When Ca3Ni8Pt (R-3m) is calculated with r2SCAN meta-GGA (remark: the magnetic order is undecided), the net magnetic moment μ is 0.27 μ_B/atom.
When the (10-10) surface of hexagonal Ta5N6 (P6_3/mcm) (half a plane of TaN2 termination above Ta2N2) is calculated with r2SCAN meta-GGA, the vertical relaxation of surface nitrogen (negative towards the centre of the slab) is -0.04 angstrom and the vertical relaxation of surface tantalum (negative towards the centre of the slab) is -0.15 angstrom.
When tetragonal Cs2AgF6 (I4/mmm) is calculated with HSE06 hybrid DFT, the theoretical min. direct gap is 2.00 eV.
When the Mg_Si defect in akimotoite (magnesium metasilicate) is calculated with r2SCAN with HSE06 band edges (remark: further charges may be stable), the 0–0 transition energy for electron capture starting from charge state -1 is 5.20 eV, the reorganisation energy λ for electron capture by a centre of charge -1 is 1.61 eV, the average phonon energy for electron capture in charge state -1 is 85 meV, the lower-bound estimate of the Huang–Rhys parameter S for electron trapping in charge state -1 is 18.8, the classical nonradiative multiphonon (NMP) barrier for electron capture in charge state -1 is 2.01 eV and the free-to-bound emission peak (radiative electron capture, initial q = -1) is 3.60 eV.
We ran r2SCAN on a learned potential's paths on vacancy-mediated strontium self-diffusion in rhombohedral Sr3SmRhO6 (R-3c) (ion charge: 2, path: the easiest) and found that its migration energy ΔE_m is 1.72 eV.
When Cs2BaOs3O12 (R-3m) is calculated with r2SCAN meta-GGA, the O 2p PDOS per atom integrated over occupied states is 4.8 and the mean energy of the filled oxygen 2p states measured from the Fermi level is -4.23 eV.
When In2Al3GaAs4P2 (Cm) (at 2 GPa) is calculated with HSE06 hybrid DFT, the theoretical E_g^dir is 1.516 eV.
When trigonal W3MoTe4Se4 (P3m1) is calculated with r2SCAN shifted to the HSE06 gap with spin–orbit coupling, the ordinary index n_o at 589 nm (E ⊥ c) is 4.56 and the refractive index n in the crystallographic c direction at λ = 589 nm is 3.64.
When non-crystalline silicon sodium aluminum oxide (Si0.71Na0.19Al0.1O1.665) is calculated with r2SCAN+rVV10 (remark: a learned potential made the glass; the cells have voids), the density d is 2.27 g/cm³.
We ran harmonic phonons (r2SCAN+U, with PBEsol+U's Born charges) on monoclinic Na4CuO3 (Cc) and found that its softest zone-centre optic mode frequency (r²SCAN+U, negative when imaginary) is 39 cm-1, its highest Γ-point phonon frequency without LO-TO splitting (r2SCAN+U) is 559 cm-1, its lowest phonon frequency at cell-doubling wave vectors (r2SCAN+U, negative if imaginary) is 27 cm-1, its largest imaginary phonon frequency (r2SCAN+U, reported as negative, 0 if none) is 0 cm-1, its upper limit of the r²SCAN+U phonon spectrum is 590 cm-1 and its mean phonon wavenumber at the r²SCAN+U level is 258 cm-1.
When hexagonal RbMg(CO3)F (P-62m) is calculated with r2SCAN meta-GGA, the formation enthalpy is -2.45 eV/atom.
When lutetium orthoaluminate perovskite is calculated with HSE06 hybrid DFT, the theoretical bandgap is 7.76 eV.